DFT results

| Formula | Space group | Functional | Result |
|---|---|---|---|
| RhZn5 | Immm | r2SCAN | colour CIELAB (L*) 75; colour CIELAB (a*) 0.00; colour CIELAB (b*) -2; colour CIELAB (C*) 2 |
| TaVP4 | Cm, No. 8 | r2SCAN | colour CIELAB (L*) 74; colour CIELAB (a*) 1; colour CIELAB (b*) 0.00; colour CIELAB (C*) 1 |
| YPdPtAl | P6_3mc, No. 186 | r2SCAN | colour CIELAB (L*) 76; colour CIELAB (a*) 11; colour CIELAB (b*) 13; colour CIELAB (C*) 16 |
| LaNiCuGe2 | P4/nmm | r2SCAN | colour CIELAB (L*) 70; colour CIELAB (a*) 4; colour CIELAB (b*) 1; colour CIELAB (C*) 4 |
| MgGa9Al2 | P6/mmm, No. 191 | r2SCAN | colour CIELAB (L*) 97; colour CIELAB (a*) 0.00; colour CIELAB (b*) 0.00; colour CIELAB (C*) 0.00 |
| HgSnSe | P3m1, No. 156 | r2SCAN+rVV10 | colour CIELAB (L*) 81; colour CIELAB (a*) -2; colour CIELAB (b*) -3; colour CIELAB (C*) 4 |
| AgNbS2 | P6_3/mmc, No. 194 | r2SCAN | colour CIELAB (L*) 66; colour CIELAB (a*) 8; colour CIELAB (b*) 6; colour CIELAB (C*) 10 |
| Cu4AgSn | F-43m, No. 216 | r2SCAN | colour CIELAB (L*) 84; colour CIELAB (a*) 3; colour CIELAB (b*) 3; colour CIELAB (C*) 4 |
| BaLaPd2Sn4 | Amm2, No. 38 | r2SCAN | colour CIELAB (L*) 74; colour CIELAB (a*) -1; colour CIELAB (b*) 2; colour CIELAB (C*) 2 |
| Mg3MnAu4 | P4/mmm, No. 123 | r2SCAN | colour CIELAB (L*) 92; colour CIELAB (a*) 0.00; colour CIELAB (b*) 4; colour CIELAB (C*) 4 |
| Ca3Zn8In3 | Immm | r2SCAN | colour CIELAB (L*) 88; colour CIELAB (a*) -2; colour CIELAB (b*) 2; colour CIELAB (C*) 3 |
| La12GaSi5 | Immm, No. 71 | r2SCAN | colour CIELAB (L*) 80; colour CIELAB (a*) -1; colour CIELAB (b*) 3; colour CIELAB (C*) 3 |
| antiperovskite Mn3IrN | - | r2SCAN | colour CIELAB (L*) 78; colour CIELAB (a*) 0.00; colour CIELAB (C*) 1 |
| Mg3Ni2Si4 | C2/m | r2SCAN | colour CIELAB (L*) 75; colour CIELAB (a*) 2; colour CIELAB (b*) -5; colour CIELAB (C*) 6 |
| Ba2LaAg3O6 | P4/mmm, No. 123 | r2SCAN | colour CIELAB (L*) 37; colour CIELAB (a*) 8; colour CIELAB (b*) -12; colour CIELAB (C*) 14 |
| Ta2Ru3Pd3 | Pmmm, No. 47 | r2SCAN | colour CIELAB (L*) 83; colour CIELAB (a*) 1; colour CIELAB (b*) 0.00; colour CIELAB (C*) 1 |
| ErMgAg | P-62m, No. 189 | r2SCAN | colour CIELAB (L*) 86; colour CIELAB (a*) -2; colour CIELAB (b*) 7; colour CIELAB (C*) 7 |
| LaAgSbO | P4/nmm, No. 129 | r2SCAN | colour CIELAB (L*) 49; colour CIELAB (a*) -2; colour CIELAB (b*) -23; colour CIELAB (C*) 23 |
| Sc2ZrRu5B2 | P4/mbm, No. 127 | r2SCAN | colour CIELAB (L*) 73; colour CIELAB (a*) -3; colour CIELAB (b*) -5; colour CIELAB (C*) 6 |
| PuPt5 | F-43m, No. 216 | r2SCAN | colour CIELAB (L*) 82; colour CIELAB (a*) -1; colour CIELAB (b*) 2; colour CIELAB (C*) 2 |
| La4Pd10In21 | C2/m | r2SCAN | colour CIELAB (L*) 82; colour CIELAB (a*) -1; colour CIELAB (b*) 4; colour CIELAB (C*) 4 |
| LaMgFeAl2 | P4/mmm, No. 123 | r2SCAN | colour CIELAB (L*) 75; colour CIELAB (a*) -2; colour CIELAB (b*) 1; colour CIELAB (C*) 2 |
| BaPt3Ge3 | Pm-3n, No. 223 | r2SCAN | colour CIELAB (L*) 81; colour CIELAB (a*) 1; colour CIELAB (b*) 2; colour CIELAB (C*) 3 |
| Hf2AuAl3 | R-3m | r2SCAN | colour CIELAB (L*) 78; colour CIELAB (a*) -2; colour CIELAB (b*) 5; colour CIELAB (C*) 6 |
| ZrTaAlC | P-3m1 | r2SCAN | colour CIELAB (L*) 72; colour CIELAB (a*) 3; colour CIELAB (b*) -1; colour CIELAB (C*) 3 |
| Y6Pd5Ga | Cmmm, No. 65 | r2SCAN | colour CIELAB (L*) 72; colour CIELAB (a*) 4; colour CIELAB (b*) 16; colour CIELAB (C*) 16 |
| HfNbMo | Imma, No. 74 | r2SCAN | colour CIELAB (L*) 84; colour CIELAB (a*) -3; colour CIELAB (b*) 1; colour CIELAB (C*) 3 |
| Ba2CaYSe4 | P2/m, No. 10 | r2SCAN+rVV10 | colour CIELAB (L*) 39; colour CIELAB (a*) -3; colour CIELAB (b*) -13; colour CIELAB (C*) 13 |
| Zr2VPdN | P4/mmm, No. 123 | r2SCAN | colour CIELAB (L*) 77; colour CIELAB (a*) -2; colour CIELAB (b*) 2; colour CIELAB (C*) 3 |
| Sc5CoIr4 | P4/mmm, No. 123 | r2SCAN | colour CIELAB (L*) 76; colour CIELAB (a*) 6; colour CIELAB (b*) 15; colour CIELAB (C*) 16 |
| CsPa2O6 | Fd-3m, No. 227 | r2SCAN | colour CIELAB (L*) 27; colour CIELAB (a*) 4; colour CIELAB (b*) -9; colour CIELAB (C*) 9 |
| Hf2Ag3In2 | C2/m, No. 12 | r2SCAN | colour CIELAB (L*) 79; colour CIELAB (a*) -2; colour CIELAB (b*) 2; colour CIELAB (C*) 3 |